DFT results

1. Mg2SnSiAs4 (C2): PBE conventional cell volume 839.7 Å³, number of formula units Z 4, volume per atom 26.24 Å³
2. B16SbAs8P7 (I-4): r²SCANh conventional cell volume 827.5 Å³, number of formula units Z 2
3. SnNaB6 (#64): r2SCAN conventional cell volume 684.8 Å³, number of formula units Z 8, volume per atom 10.70 Å³
4. AuBr2Cl (Pnnm): r²SCAN+rVV10 conventional cell volume 486.1 Å³, number of atoms in the cell 16
5. SrCdO2 (P4/mmm): r2SCAN conventional cell volume (4 atoms) 60.26 Å³
6. ordered Sc0.25Ga0.25Al0.5N (#6): r2SCAN conventional cell volume (8 atoms) 92.83 Å³
7. Sc6O4N (#5): r2SCAN conventional cell volume (Z = 2) 267.9 Å³, volume per atom 12.18 Å³
8. Zr2MgAs3Cl (#123): PBEsol conventional cell volume (7 atoms) 150.9 Å³
9. Sn2S2SeTe (#156): LDA conventional cell volume 148.8 Å³, number of formula units Z 1
10. AlBPSb (#156): RPBE conventional cell volume (4 atoms) 80.81 Å³
11. NaLi3Be2S4 (Cm): PBEsol conventional cell volume 308.6 Å³, number of atoms in the cell 20, volume per atom 15.43 Å³
12. PdIrMn2 (#123): PBE conventional cell volume (4 atoms) 57.44 Å³
13. NiBa2As2 (#72): r2SCAN conventional cell volume 582.4 Å³, number of formula units Z 4
14. Al4GaB3N8 (#156): r²SCAN+D3(BJ) conventional cell volume 209.6 Å³, number of atoms in the cell 16, volume per atom 13.10 Å³
15. Ir2Ru3Sc6 (#71): r²SCAN+SOC conventional cell volume (Z = 2) 389.7 Å³
16. MoNb3Ti4N4 (#107): r2SCAN conventional cell volume (Z = 2) 301.1 Å³
17. ScPd2Al4 (Pnma): r2SCAN conventional cell volume 463.7 Å³, number of formula units Z 4, volume per atom 16.56 Å³
18. Sr8MgGe4Ta3O24 (#221): r2SCAN conventional cell volume 478.0 Å³, number of atoms in the cell 40
19. Pd2NpSi2 (#139): MACE-MPA-0 (machine-learned potential) (remark: not the ground state) conventional cell volume 171.9 Å³, number of formula units Z 2
20. Bi2Sr6AsN (#14): r²SCAN+rVV10 conventional cell volume (Z = 2) 662.0 Å³
21. PbCdMg10 (#189): MACE-MPA-0 (machine-learned potential) conventional cell volume (Z = 1) 277.8 Å³
22. TiZnTl2S4 (#12): PET-MAD-S 1.6 (machine-learned potential) conventional cell volume (Z = 2) 353.0 Å³
23. IrCuNi2Al4 (R-3m): r2SCAN conventional cell volume (hexagonal axes, Z = 3) 300.2 Å³, volume per atom 12.51 Å³
24. Eu2(CN2)F2 (P-3m1): r2SCAN conventional cell volume (7 atoms) 115.6 Å³
25. Np3CrNa3S8 (#166): r2SCAN conventional cell volume (hexagonal axes) 1074 Å³, number of atoms in the cell 45, volume per atom 23.86 Å³
26. Fe2Mo3O8 (P63mc): RPBE conventional cell volume 299.8 Å³, number of formula units Z 2
27. InAg2Au3 (#187): PBEsol conventional cell volume 106.3 Å³, number of formula units Z 1
28. rock-salt InAs (Fm-3m): PBE conventional cell volume 190.4 Å³, number of formula units Z 4
29. MgZn7O8 (R3m): PET-OMAD-S (machine-learned potential) conventional cell volume (hexagonal axes, 48 atoms) 566.9 Å³, volume per atom 11.81 Å³
30. Ga2Fe3La (#191): r2SCAN conventional cell volume 297.0 Å³, number of atoms in the cell 18, volume per atom 16.50 Å³
31. Zn4MgS5 (#82): r2SCAN conventional cell volume 403.2 Å³, number of formula units Z 2, volume per atom 20.16 Å³
32. Mo2Ta (#164): EAM (force field) conventional cell volume 48.87 Å³, number of formula units Z 1, volume per atom 16.29 Å³